DFT results

1. Fe2Co [P-3m1]: r2SCAN unit cell volume (6 atoms) 68.52 Å³
2. La6Ru2Ga [C2/m, no. 12]: r2SCAN conventional cell volume 507.4 Å³, number of formula units Z 2
3. ScPt2Si2 [P4/nmm]: PBEsol cell volume 159.4 Å³, number of formula units Z 2, volume per atom 15.94 Å³
4. Ba2BiSbO6 [C2/m]: HSE06 cell volume 312.3 Å³, number of formula units Z 2, volume per atom 15.62 Å³
5. CuPN2 [I-42d]: LDA unit cell volume 147.8 Å³, number of formula units Z 4
6. SnPt3S8 [C2/m, no. 12]: PET-MAD-S 1.6+D3(BJ) (machine-learned potential) unit-cell volume 471.7 Å³, number of atoms in the cell 24
7. In3Ga3P2Sb2As2 [C2, no. 5]: MACE-MPA-0+D3(BJ) (machine-learned potential) volume of the conventional unit cell 638.0 Å³, number of atoms in the cell 24, volume per atom 26.58 Å³
8. CsClF [I4/mmm, no. 139]: LDA conventional cell volume (12 atoms) 311.9 Å³